SnLa4Te3 [I4/mmm, no. 139] was studied in phonons alone in r²SCAN, at 300 K, where its electron MFP at 300 K from r²SCAN equals 8.7 nm.
Within r2SCAN meta-GGA, SC16 GaAs is found to have a reflectance at 450 nm of 50 %, a reflectance at 550 nm of 47 %, a reflectance at 633 nm of 44 % and a reflectance at 650 nm of 44 %.
CB electrons in Ca2Se3O8 [P-1, no. 2] was studied in HSE06+SOC, where its S at carrier concentration 1e+18 cm⁻³ and T = 300 K equals -655 uV/K, its S at carrier concentration 1e+19 cm⁻³ and T = 300 K equals -457 uV/K, its S at carrier concentration 1e+20 cm⁻³ and T = 300 K equals -260 uV/K and its S at carrier concentration 1e+21 cm⁻³ and T = 300 K equals -82 uV/K.
Within r²SCAN with HSE06's shift, Si37.2Al2.8O22.8N37.2 glass (remark: a learned potential made the glass) is found to have a calculated Tauc optical gap of 5.136 eV and an optical constant n at 633 nm of 1.862.
Within r2SCAN meta-GGA, PdRu3 [P-3m1, no. 164] is found to have a mean atomic volume of 13.8 Å^3/atom.
Within r2SCAN meta-GGA, the 193Ir Mössbauer parameters of Ir3WV [P-1, no. 2] is found to have a ⟨δ⟩ relative to Ir metal of 0.83 mm/s.
SnGe7Pb4 [P3m1] was studied in r²SCAN+rVV10, where its enthalpy of formation equals 0.26 eV per atom.
brownmillerite Cr2Ca2O5 was studied in r²SCAN+U, where its hole effective mass along a equals 1.2 m_e, its mh* (∥ c) equals 4.1 m_e and its mh* (∥ b) equals 5.1 m_e.
The (001) surface of UFe2Si2 [I4/mmm] (ending in U over Si and, on the other side, ending in Si over 2 Fe) was studied in r2SCAN meta-GGA, where its surface energy averaged over both terminations equals 1.98 J/m2 and its isotropic part of the mean tensile surface stress equals -1.3 N/m.
Within r2SCAN meta-GGA, Ag6SiO8Se [I41/amd, no. 141] is found to have a silver phonon band centre of 99 cm⁻¹, a silicon phonon band centre of 535 cm⁻¹, a selenium phonon band centre of 326 cm⁻¹ and an oxygen phonon band centre of 437 cm⁻¹.
Within r2SCAN meta-GGA, AuNi3Si6 [R-3m, no. 166] is found to have an average QTAIM atomic volume of Ni of 13.1 Å^3, an average QTAIM atomic volume of Au of 21.4 Å^3 and an average QTAIM atomic volume of Si of 12.7 Å^3.
Within r2SCAN meta-GGA, Pd2KP2 [C2/m, no. 12] is found to have an average QTAIM atomic volume of K of 22.9 Å^3, an average QTAIM atomic volume of Pd of 20.5 Å^3 and an average QTAIM atomic volume of P of 24.2 Å^3.
Pt6MnCr [P-6m2, no. 187] was studied in r2SCAN meta-GGA, where its mean atomic volume equals 15.0 Å^3/atom.
Ga3La4 [R-3m, no. 166] was studied in r2SCAN meta-GGA, where its interband ε2 at 3 eV equals 11 and its interband ε2 at 5 eV equals 5.6.
KMgH9C2O10 [P-1] was studied in r2SCAN meta-GGA (remark: has imaginary modes), where its most imaginary phonon frequency equals -505 cm⁻¹, its frequency of the highest phonon mode equals 3573 cm⁻¹ and its highest LO phonon frequency at Γ equals 3573 cm⁻¹.
Sn2Ni2Nd [P4/nmm, no. 129] was studied in r2SCAN meta-GGA, where its average QTAIM atomic volume of Nd equals 20.6 Å^3, its average QTAIM atomic volume of Ni equals 16.5 Å^3 and its average QTAIM atomic volume of Sn equals 22.5 Å^3.
Within DFT (PBEsol), a neutral Mn_Fe center in SnFeMn2 [F-43m, no. 216] (32-atom cell) (remark: doubtful) is found to have an average DOS within approximately ±0.4 eV of the Fermi level of 0.733 states/eV per atom, a degree of spin polarisation around EF of 58.34 %, a total magnetic moment per cell of 15.15 μ_B and a highest spin magnetic moment among all atomic sites of 2.862 μ_B.
the InLaOSe2(100) surface [P4/nmm, no. 129] (4.1 Å film) was studied in HSE06 hybrid DFT, where its calculated minimum vertical band gap equals 2.719 eV.
Within r2SCAN meta-GGA, MnIn2Ti2S6 [C2/m] is found to have an electronic density of states at the Fermi level N(EF) of 0.074 per eV per atom.
Cu5Ba2F14 [C2/c, no. 15] was studied in r²SCAN and HSE06 (remark: has imaginary modes), where its electronic dielectric constant equals 2.44, its index of refraction equals 1.56, its birefringence equals 0.037, its below-bandgap Fresnel reflectance equals 0.048, its electronic polarizability equals 21.5 Å³ per formula unit and its highest LO frequency of the IR-active modes equals 578 cm⁻¹.
TaMnMg2O6 [P1, no. 1] (at 300 K) was studied in r²SCAN+U, where its phonon frequency at which cumulative κ_lat reaches 50% of the total equals 66 cm⁻¹ and its phonon frequency at which cumulative κ_lat reaches 90% of the total equals 199 cm⁻¹.
A S_O center in Ta2O5 glass (mean over sites) was studied in HSE06 hybrid DFT (remark: this method missed its lab check; a learned potential made the glass; only 3 of 6 sites gave a value), where its vertical charge transition level above the VBM, charge +1 to +2 equals 0.17 eV and its vertical transition level (+1 → +2), depth below the conduction band minimum equals 4.67 eV.
Within r²SCAN+rVV10, Ga2Fr2As2Se [C2/m, no. 12] is found to have an enthalpy of formation of -0.70 eV per atom.
MgNbOsAl [F-43m] (at 300 K) was studied in r2SCAN meta-GGA, where its phonon frequency at which cumulative κ_lat reaches 50% of the total equals 80 cm⁻¹ and its phonon frequency at which cumulative κ_lat reaches 90% of the total equals 150 cm⁻¹.
Within r2SCAN meta-GGA, TiNb14In [P4/mmm] is found to have a L* value of 81, a colour parameter a* of 5, a b* (CIELAB color) of 5 and a CIE 1976 a,b chroma of 7.
MgGa2 [P6/mmm] was studied in r²SCAN-L (remark: doubtful), where its mean Fermi velocity ⟨vF⟩ equals 11.94 10⁵ m/s.
Within r²SCAN with HSE06 band edges, a Li_Ca center in CaLi2GeO4 [I-42m, no. 121] (remark: further charges may be stable) is found to have a number of unpaired electrons in the 0 charge state of 1 and a number of unpaired electrons in the -1 charge state of 0.00.
CdCr2(P2O7)2 [P-1] was studied in r²SCAN+U, where its shortest P–O bond length equals 1.49 angstrom, its shortest Cr–O bond length equals 1.92 angstrom and its shortest Cd–O bond length equals 2.28 angstrom.
Within DFT (PBEsol), a neutral Te_Ge center (6-fold site) in Ge2STe [R3m, no. 160] (28-atom cell, from the pure elements) (remark: doubtful) is found to have a formation energy E_f of 1.37 eV.
Within r²SCAN+U, MnPbO3 [P63mc, no. 186] is found to have a mean atomic volume of 13.8 Å^3/atom.
O 1s core-level photoemission in rhombohedral BiBaO3 [R-3, no. 148] was studied in HSE06 hybrid DFT, where its binding energy with respect to the top of the valence band equals 527.53 eV.
CmPdCuSi2 [I-4m2] was studied in r2SCAN meta-GGA, where its electric field gradient Vzz at Pd equals -1.63 ×10²¹ V/m², its palladium electric field gradient (EFG) asymmetry parameter equals 0.07, its absolute value of eQV_zz/h at the palladium nucleus equals 26.0 MHz, its highest Pd NQR frequency equals 7.80 MHz, its electric field gradient Vzz at Cu equals -0.15 ×10²¹ V/m² and its copper electric field gradient (EFG) asymmetry parameter equals 0.26.